Calculations on C15H12BF4N3O [P-1] with r2SCAN+rVV10 yield a hole mass along an axis tilted 27° from [11̄0] of 5.4 m0, a hole mass along an axis tilted 11° from [101̄] of 22 m0 and a hole mass along an axis tilted 7° from [111] of 38 m0.
Calculations on PuOCl4 [I4/m] with r2SCAN+rVV10 yield a valence-band hole effective mass within the ab plane of 9.2 m0 and a m*_h,∥c of 21 m0.